Computed values

Meep, on r2SCAN with the gap of HSE06 predicts that RhIrSb2S2 (No. 4) has a WGP extinction ratio at 365 nm of 49.9 dB and a transmittance of the wire-grid polariser at a wavelength of 365 nm of 59 %.

Meep, on r2SCAN gives ScIr3B (No. 187) a WGP extinction ratio at 365 nm of 29.4 dB and a transmittance of the wire-grid polariser at a wavelength of 365 nm of 66 %.

Meep, on r2SCAN predicts that Sr3Zn2Ga3 (No. 63) has a WGP extinction ratio at 365 nm of 24.8 dB and a transmittance of the wire-grid polariser at a wavelength of 365 nm of 66 %.

Meep, on r2SCAN with the gap of HSE06 gives HfTaCo2SnBi (P-4m2) a WGP extinction ratio at 365 nm of 42.8 dB and a transmittance of the wire-grid polariser at a wavelength of 365 nm of 62 %.

Meep, on PBEsol predicts that HfTa2N (P4/nmm) (gap: HSE06, wavelength: 365, period: 100, width: 30, height: 150) has a WGP extinction ratio at 365 nm of 23.0 dB and a transmittance of the wire-grid polariser at a wavelength of 365 nm of 65 %.

Meep, on r2SCAN predicts that L12 PuPb3 has a WGP extinction ratio at 365 nm of 26.4 dB and a transmittance of the wire-grid polariser at a wavelength of 365 nm of 70 %.

Meep, on r2SCAN predicts that ZrNbSb (Pnma) has a WGP extinction ratio at 365 nm of 31.4 dB and a transmittance of the wire-grid polariser at a wavelength of 365 nm of 65 %.

Meep, on r2SCAN predicts that Mo4Al3Ge5 (Pm) has a WGP extinction ratio at 365 nm of 50.2 dB and a transmittance of the wire-grid polariser at a wavelength of 365 nm of 59 %.